When Ge on Y's site next to Hf on Y's site in cubic Y2O3 [Ia-3] is calculated with r²SCAN, the charge-state transition level (0/2+) referenced to the VBM is 2.58 eV, the charge-state transition level (1−/0) referenced to the VBM is 3.97 eV and the charge-state transition level (2−/1−) referenced to the VBM is 4.35 eV.
We ran r²SCAN on an Al–La defect pair (Al$_\text{Hf}$–La$_\text{Zr}$) in ordered Hf$_{0.5}$Zr$_{0.5}$O$_{2}$ [Pc] (an ordered alloy) (remark: the host may rearrange around Al_Hf–La_Zr(+1); a lower state of Al_Hf–La_Zr(+1) may be missing; Al_Hf–La_Zr(0) can rearrange into a lower defect; the host may rearrange around Al_Hf–La_Zr(0); Al_Hf–La_Zr can rearrange into a lower defect) and found that its charge-state transition level (0/1+) referenced to the VBM is 0.26 eV.
We ran DD-RSH-CAM on substitutional Te on the As site in PtSi$_{3}$As$_{2}$ [P1] (site 1a at 0.44 0.69 0.31) (remark: further charges may be stable) and found that its charge-state transition level (0/1+) referenced to the VBM is 0.54 eV and its charge-state transition level (0/1+) under the CBM is 0.00 eV.
When substitutional Mg on the Bi site in Cs$_{3}$Bi$_{2}$Br$_{9}$ perovskite is calculated with r2SCAN+rVV10 with HSE06 band edges (remark: further charges may be stable), the charge-state transition level (1−/0) referenced to the VBM is 1.18 eV and the charge-state transition level (1−/0) under the CBM is 1.96 eV.
When N vacancy in Mg8B5N10I [Imma] (site 16j at 0.14 0.04 0.65) is calculated with r2SCAN with HSE06 band edges (remark: further charges may be stable), the charge-state transition level (0/1+) referenced to the VBM is 2.97 eV and the charge-state transition level (0/1+) under the CBM is 0.96 eV.
We ran HSE06 on H at an interstitial site in beta-SnSe (remark: By its imaginary polar vibration the perfect crystal would distort at 0 K, and these numbers are for the undistorted form) and found that its charge-state transition level (0/1+) referenced to the VBM is 0.48 eV and its charge-state transition level (0/1+) under the CBM is 0.00 eV.
We ran HSE06 on substitutional Hf on the Dy site in Na$_{3}$DyCl$_{6}$ [P2$_{1}$/c] (remark: further charges may be stable; 4f levels left out) and found that its charge-state transition level (0/1+) referenced to the VBM is 4.88 eV, its charge-state transition level (0/1+) under the CBM is 1.88 eV, its charge-state transition level (1−/0) referenced to the VBM is 6.13 eV and its charge-state transition level (1−/0) under the CBM is 0.64 eV.
We ran DD-RSH-CAM on O vacancy in tetragonal LaVO4 [I41/amd] (remark: further charges may be stable) and found that its charge-state transition level (0/1+) referenced to the VBM is 4.59 eV and its charge-state transition level (0/1+) under the CBM is 1.67 eV.
When substitutional Ti on the Al site in Mg$_{3}$Al$_{2}$Si$_{3}$O$_{12}$ garnet is calculated with r2SCAN with HSE06 band edges, the charge-state transition level (0/1+) referenced to the VBM is 4.46 eV, the charge-state transition level (0/1+) under the CBM is 2.60 eV, the charge-state transition level (1−/0) referenced to the VBM is 6.35 eV and the charge-state transition level (1−/0) under the CBM is 0.71 eV.
When substitutional Cl on the S site in ordered Hf$_{0.75}$Zr$_{0.25}$S$_{2}$ [R-3m] (site 6c at 0 0 0.25) is calculated with r2SCAN+rVV10 with HSE06 band edges, the charge-state transition level (0/1+) referenced to the VBM is 1.68 eV and the charge-state transition level (0/1+) under the CBM is 0.02 eV.
We ran r2SCAN with HSE06 band edges on substitutional As on the C site in B$_{4}$C [Cm] (site 2a at 0.2 0 0.99) and found that its charge-state transition level (1−/1+) referenced to the VBM is 3.18 eV and its charge-state transition level (1−/1+) under the CBM is 0.62 eV.
When a Hg vacancy in Mg$_{2}$HgCdS$_{4}$ [I-42m] is calculated with r2SCAN with HSE06 band edges (remark: further charges may be stable), the charge-state transition level (2+/4+) referenced to the VBM is 0.08 eV, the charge-state transition level (2+/4+) under the CBM is 2.50 eV, the charge-state transition level (2−/1−) referenced to the VBM is 1.53 eV and the charge-state transition level (2−/1−) under the CBM is 1.05 eV.